Simulation summary

| Compound | Space group | Functional | Result |
|---|---|---|---|
| Ca$_2$ZrN$_2$ | No. 166 | r2SCAN+rVV10 | minimum plasma energy over polarizations 1.31 eV; plasma frequency anisotropy ω$_p$,mid/ω$_p$,max along the principal axes 1; total solar absorptance of a smooth, flat surface 54 %; visible light transmission (VLT) at 10 nm film thickness 64 %; plasmonic figure of merit −ε′/ε″ at 1064 nm 1.19; reflectance at 1064 nm 65 % |
| Rb$_4$K$_2$O | No. 139 | DFT (r2SCAN) | minimum plasma energy over polarizations 2.43 eV; plasma frequency anisotropy ω$_p$,mid/ω$_p$,max along the principal axes 1; total solar absorptance of a smooth, flat surface 32 %; visible light transmission (VLT) at 10 nm film thickness 93 %; plasmonic figure of merit −ε′/ε″ at 633 nm 2.39; reflectance at 633 nm 69 % |
| ZnSc$_8$Ti$_9$N$_{18}$ | No. 166 | DFT (r2SCAN) | minimum plasma energy over polarizations 3.28 eV; plasma frequency anisotropy ω$_p$,mid/ω$_p$,max along the principal axes 1; total solar absorptance of a smooth, flat surface 49 %; visible light transmission (VLT) at 10 nm film thickness 68 %; plasmonic figure of merit −ε′/ε″ at 633 nm 0.00; reflectance at 633 nm 18 % |
| SrTa$_3$O$_8$ | No. 65 | DFT (r2SCAN) | minimum plasma energy over polarizations 0.99 eV; plasma frequency anisotropy ω$_p$,mid/ω$_p$,max along the principal axes 0.27; total solar absorptance of a smooth, flat surface 65 %; visible light transmission (VLT) at 10 nm film thickness 98 %; plasmonic figure of merit −ε′/ε″ at 633 nm 0.00; reflectance at 633 nm 23 % |
| Cs$_4$Rb$_2$O | No. 11 | DFT (r2SCAN) | minimum plasma energy over polarizations 1.24 eV; plasma frequency anisotropy ω$_p$,mid/ω$_p$,max along the principal axes 0.82; total solar absorptance of a smooth, flat surface 49 %; visible light transmission (VLT) at 10 nm film thickness 93 %; plasmonic figure of merit −ε′/ε″ at 633 nm 0.63; reflectance at 633 nm 36 % |
| Li11MgSi4 | P-43m | DFT (r2SCAN) | minimum plasma energy over polarizations 4.99 eV; plasma frequency anisotropy ω$_p$,mid/ω$_p$,max along the principal axes 1; total solar absorptance of a smooth, flat surface 40 %; visible light transmission (VLT) at 10 nm film thickness 90 %; plasmonic figure of merit −ε′/ε″ at 633 nm 0.00; reflectance at 633 nm 6 % |
| Mo$_3$O$_7$F$_2$ | No. 38 | DFT (r2SCAN) | minimum plasma energy over polarizations 2.05 eV; plasma frequency anisotropy ω$_p$,mid/ω$_p$,max along the principal axes 0.76; total solar absorptance of a smooth, flat surface 52 %; plasmonic figure of merit −ε′/ε″ at 555 nm 0.00; reflectance at 555 nm 15 % |
| LiMgZnNb3N6 | C2 | DFT (r2SCAN) | minimum plasma energy over polarizations 2.26 eV; plasma frequency anisotropy ω$_p$,mid/ω$_p$,max along the principal axes 0.97; total solar absorptance of a smooth, flat surface 60 %; visible light transmission (VLT) at 10 nm film thickness 50 %; plasmonic figure of merit −ε′/ε″ at 633 nm 0.00; reflectance at 633 nm 28 % |
| InSnO$_2$ | No. 107 | DFT (r2SCAN) | minimum plasma energy over polarizations 2.07 eV; plasma frequency anisotropy ω$_p$,mid/ω$_p$,max along the principal axes 0.48; total solar absorptance of a smooth, flat surface 73 %; visible light transmission (VLT) at 10 nm film thickness 90 %; plasmonic figure of merit −ε′/ε″ at 633 nm 0.00; reflectance at 633 nm 10 % |
| ordered Sc$_{0.5}$Al$_{9.5}$N$_9$ | No. 156 | DFT (r2SCAN) | minimum plasma energy over polarizations 0.00 eV; plasma frequency anisotropy ω$_p$,mid/ω$_p$,max along the principal axes 1; total solar absorptance of a smooth, flat surface 74 %; visible light transmission (VLT) at 200 nm film thickness 8 %; plasmonic figure of merit −ε′/ε″ at 555 nm 0.00; reflectance at 555 nm 16 % |
| Tb2PBr2 | P-3m1 | DFT (r2SCAN) | minimum plasma energy over polarizations 0.39 eV; plasma frequency anisotropy ω$_p$,mid/ω$_p$,max along the principal axes 1; total solar absorptance of a smooth, flat surface 61 %; visible light transmission (VLT) at 200 nm film thickness 42 %; plasmonic figure of merit −ε′/ε″ at 555 nm 0.00; reflectance at 555 nm 16 % |
| 1T-Ta$_2$CS$_2$ | - | DFT (r2SCAN) | minimum plasma energy over polarizations 1.08 eV; plasma frequency anisotropy ω$_p$,mid/ω$_p$,max along the principal axes 1; total solar absorptance of a smooth, flat surface 50 %; visible light transmission (VLT) at 10 nm film thickness 57 %; plasmonic figure of merit −ε′/ε″ at 633 nm 0.00; reflectance at 633 nm 26 % |